Computed values

HfZr3C2N2 (space group Pmmm)
functional: PET-MAD-S 1.6 (machine-learned potential)
unit-cell volume (8 atoms): 99.64 Å³
volume per atom: 12.46 Å³

CoPd4Pt (space group C2/m)
functional: r2SCAN
unit-cell volume (Z = 2): 174.6 Å³

TiIn$_2$MnO$_6$ (space group P$\bar{6}$m2, hexagonal)
functional: LDA
unit-cell volume: 113.6 Å³
number of formula units Z: 1

IrCu$_2$Li$_2$O$_6$ (space group C2/m, monoclinic)
functional: r2SCAN
unit-cell volume: 226.2 Å³
number of formula units Z: 2
volume per atom: 10.28 Å³

BaAuAl2 (space group Cmcm)
functional: r2SCAN
unit-cell volume (Z = 4): 406.4 Å³
volume per atom: 25.40 Å³

In$_2$ZnSe$_4$ (space group P$\bar{4}$2m, tetragonal)
functional: r2SCAN
unit-cell volume (Z = 1): 191.9 Å³

zinc-blende GaSb
functional: r2SCAN
unit-cell volume (Z = 4): 230.7 Å³

thenardite (Na$_2$SO$_4$) (space group Fddd, orthorhombic)
functional: r2SCANh
unit-cell volume (Z = 8): 694.4 Å³